## GeGa₂Te₄ [R3m, #160], two-dimensional crystal, 1 layer
rVV10 results
remark: doubtful
cleavage energy: 0.43 J/m2

## MgCdCl4 [P2/c], sheet, 1 layer
MACE-MPA-0+D3(BJ) (machine-learned potential) results
cleavage energy: 0.21 J/m2

## orthorhombic SiP₂ [Pbam, #55], two-dimensional crystal, 1 layer
r²SCAN+D3(BJ) results
cleavage energy: 0.33 J/m2

## HfPtSe₂Te₂ [Pm, #6], two-dimensional crystal, 1 layer
PBE+D3(BJ) results
cleavage energy: 0.52 J/m2

## C [R-3m, #166], two-dimensional crystal, 2 layers
DFT (LDA) results
cleavage energy: 0.18 J/m2

## Sb₂S₃ [P-3m1, #164], two-dimensional crystal, 1 layer
DFT (LDA) results
cleavage energy: 0.28 J/m2

## ReSSe [R3m, #160], two-dimensional crystal, 3 layers
PBE+D3(BJ) results
cleavage energy: 0.67 J/m2

## NbWSe₄ [Cm, #8], two-dimensional crystal, 1 layer
r²SCAN+D3(BJ) results
cleavage energy: 0.49 J/m2

## SbGaSe₂Te [R3m, #160], two-dimensional crystal, 2 layers
PBE+D3(BJ) results
cleavage energy: 0.49 J/m2

## MoSSe [Pm, #6], two-dimensional crystal, 1 layer
DFT (LDA) results
cleavage energy: 0.33 J/m2

## ZrTiSe₄ [P2/m, #10], two-dimensional crystal, 2 layers
PBE+D3(BJ) results
cleavage energy: 0.53 J/m2

## Sb₂SSeTe [R3m, #160], two-dimensional crystal, 3 layers
PBE+D3(BJ) results
cleavage energy: 0.43 J/m2

## PbBr2 [Cmce], sheet, 2 layers
DFT (LDA) results
cleavage energy: 0.12 J/m2

## In₂TeSe [R3m, #160], two-dimensional crystal, 1 layer
r²SCAN+D3(BJ) results
cleavage energy: 0.25 J/m2

## rhombohedral Bi₂Se₃, two-dimensional crystal, 2 layers
DFT (LDA) results
cleavage energy: 0.33 J/m2

## CuSnO₂ [P4mm, #99], two-dimensional crystal, 1 layer
DFT (LDA) results
remark: doubtful
cleavage energy: 0.43 J/m2

## Hg₂PI [R3m, #160], two-dimensional crystal, 3 layers
vdW-DF-cx results
cleavage energy: 0.37 J/m2

## SnPtS₂Se₂ [Pm, #6], two-dimensional crystal, 3 layers
DFT-PBEsol results
remark: doubtful: it includes the strain energy of another functional's geometry
cleavage energy: 0.16 J/m2

## 1T-PtSe2 [P-3m1], sheet, 3 layers
PBE+D3(BJ) results
cleavage energy: 0.74 J/m2

## ZrTiSe₂Te₂ [Pm, #6], two-dimensional crystal, 3 layers
PBE+D3(BJ) results
cleavage energy: 0.55 J/m2

## As₂Se₃ [C2/m, #12], two-dimensional crystal, 1 layer
PBE+D3(BJ) results
cleavage energy: 0.49 J/m2

## Sb₂Te₃ [Pnma, #62], two-dimensional crystal, 2 layers
PBE+D3(BJ) results
cleavage energy: 0.55 J/m2

## HfZrSe3Te [Pm], sheet, 2 layers
PBE+D3(BJ) results
cleavage energy: 0.46 J/m2

## WMoTe₄ [Cm, #8], two-dimensional crystal, 2 layers
PBE+D3(BJ) results
cleavage energy: 0.60 J/m2